Simulation summary

We ran r2SCAN+rVV10 on LiPb2BrCl4 in No. 12 and found that its chlorine 3p band centre (filled states only, valence band top at zero) is -2.14 eV. We ran r2SCAN+rVV10 on Cs2SnIBr3 in No. 107 and found that its iodine 5p band centre (filled states only, valence band top at zero) is -2.27 eV, its number of electrons in occupied 4p states per Br atom is 5.5 and its bromine 4p band centre (filled states only, valence band top at zero) is -3.33 eV. We ran r2SCAN on CsGd2Cu3S5 in No. 63 and found that its copper 3d band centre (filled states only, valence band top at zero) is -1.88 eV, its number of electrons in occupied 3p states per S atom is 4.9 and its sulfur 3p band centre (filled states only, valence band top at zero) is -3.24 eV. When CsYSeS in No. 186 is calculated with r2SCAN+rVV10, the sulfur 3p band centre (filled states only, valence band top at zero) is -1.69 eV. We ran r2SCAN+rVV10 on Hg2SnBr8 in No. 12 and found that its bromine 4p band centre (filled states only, valence band top at zero) is -1.83 eV. When KEr2CuSe4 in No. 63 is calculated with r2SCAN, the selenium 4p band centre (filled states only, valence band top at zero) is -2.85 eV. When KNiScCl6 in No. 149 is calculated with r2SCAN+U+rVV10, the chlorine 3p band centre (filled states only, valence band top at zero) is -1.56 eV. When Bi3SBr7 in P3m1 is calculated with r2SCAN+rVV10, the bromine 4p band centre (filled states only, valence band top at zero) is -1.57 eV. We ran r2SCAN+rVV10 on Na2Au2ThTe4 in C2/m and found that its tellurium 5s band centre (filled states only, valence band top at zero) is -11.52 eV, its number of electrons in occupied 5p states per Te atom is 4.6 and its tellurium 5p band centre (filled states only, valence band top at zero) is -2.96 eV. When Rb3Tl2AgCl6 in C2/m is calculated with r2SCAN+rVV10, the silver 4d band centre (filled states only, valence band top at zero) is -1.16 eV, the number of electrons in occupied 3p states per Cl atom is 5.6 and the chlorine 3p band centre (filled states only, valence band top at zero) is -1.77 eV. When ZnGeSe2 in P3m1 is calculated with r2SCAN+rVV10, the selenium 4p band centre (filled states only, valence band top at zero) is -3.15 eV. We ran r2SCAN+rVV10 on RbNaTl2Cl8 in I-4 and found that its chlorine 3p band centre (filled states only, valence band top at zero) is -1.03 eV. When Cu3TaSe3S in R3m is calculated with r2SCAN, the sulfur 3p band centre (filled states only, valence band top at zero) is -3.88 eV. When Cs4Sn2Te7 in No. 15 is calculated with r2SCAN+rVV10, the tellurium 5s band centre (filled states only, valence band top at zero) is -10.01 eV, the number of electrons in occupied 5p states per Te atom is 4.6 and the tellurium 5p band centre (filled states only, valence band top at zero) is -1.30 eV. We ran r2SCAN+rVV10 on PbHg3Br8 in C2/m and found that its bromine 4p band centre (filled states only, valence band top at zero) is -1.97 eV. We ran r2SCAN+rVV10 on BaNpS3 in No. 62 and found that its sulfur 3p band centre (filled states only, valence band top at zero) is -2.16 eV. When CsTlHgS2 in P2/c is calculated with r2SCAN+rVV10, the mercury 5d band centre (filled states only, valence band top at zero) is -7.01 eV, the number of electrons in occupied 3p states per S atom is 4.9 and the sulfur 3p band centre (filled states only, valence band top at zero) is -1.89 eV. When TlFeBr4 in No. 141 is calculated with r2SCAN+U+rVV10, the bromine 4p band centre (filled states only, valence band top at zero) is -1.40 eV. We ran r2SCAN on Rb2Cu2US4 in No. 12 and found that its uranium 5f band centre (filled states only, valence band top at zero) is -0.97 eV, its number of electrons in occupied 3p states per S atom is 4.8 and its sulfur 3p band centre (filled states only, valence band top at zero) is -3.70 eV. We ran r2SCAN+rVV10 on Tl3Y3PaS8 in No. 166 and found that its protactinium 5f band centre (filled states only, valence band top at zero) is -1.30 eV, its number of electrons in occupied 3p states per S atom is 4.6 and its sulfur 3p band centre (filled states only, valence band top at zero) is -3.59 eV.